Computed values

KTbS₂ [#166] (at 600 K) was studied in r2SCAN+rVV10, where its lattice thermal conductivity within one 100 nm grain (a) equals 2.4 W/(m K), its lattice thermal conductivity within one 100 nm grain (b) equals 2.4 W/(m K) and its lattice thermal conductivity within one 100 nm grain (c) equals 0.97 W/(m K).